Simulation summary

Formula  Symmetry  Method  Result
LiNbIrTl  F-43m  vdW-DF-C09  unit cell volume 258.3 Å³; number of formula units Z 4; volume per atom 16.14 Å³
Rb<sub>2</sub>NaLuBr<sub>6</sub>  No. 14  r²SCAN+rVV10  unit cell volume (Z = 2) 636.6 Å³
TaNbO<sub>4</sub>  No. 14  GGA-PBEsol  unit cell volume 140.0 Å³; number of formula units Z 2
FeCo<sub>3</sub>Pd<sub>2</sub>  No. 164  PET-OMat-S (machine-learned potential)  unit cell volume (6 atoms) 76.32 Å³
SnCuPF  No. 123  PET-MAD-S 1.6 (machine-learned potential)  unit cell volume (Z = 1) 69.57 Å³
La<sub>3</sub>Zn<sub>3</sub>Ge<sub>2</sub>  No. 63  r²SCAN  unit cell volume 789.8 Å³; number of atoms in the cell 32; volume per atom 24.68 Å³
MgCd<sub>3</sub>Te<sub>4</sub>  No. 215  HSEsol  unit cell volume 270.2 Å³; number of formula units Z 1; volume per atom 33.77 Å³
NaCu<sub>2</sub>S<sub>2</sub>  No. 58  rev-vdW-DF2  unit cell volume (10 atoms) 182.3 Å³
Sr<sub>3</sub>Fe<sub>2</sub>O<sub>5</sub>  No. 71  r²SCAN  unit cell volume 289.0 Å³; number of atoms in the cell 20; volume per atom 14.45 Å³
As<sub>2</sub>O<sub>2</sub>Se  No. 139  r²SCAN  unit cell volume (10 atoms) 142.4 Å³; volume per atom 14.24 Å³
AuCuSn<sub>2</sub>  No. 156  GGA-PBEsol  unit cell volume (12 atoms) 243.7 Å³
RbAgS  No. 194  r²SCAN  unit cell volume (6 atoms) 162.1 Å³
Ta<sub>2</sub>Ru<sub>3</sub>Pd<sub>3</sub>  No. 47  r²SCAN  unit cell volume (8 atoms) 118.2 Å³; volume per atom 14.77 Å³
ScCo<sub>4</sub>Zn  No. 216  r²SCAN  unit cell volume (24 atoms) 309.1 Å³
CuIrS<sub>4</sub>  No. 14  r²SCAN  unit cell volume (Z = 2) 189.1 Å³
CoNiPt<sub>6</sub>  No. 139  GGA-PBEsol  unit cell volume 223.7 Å³; number of formula units Z 2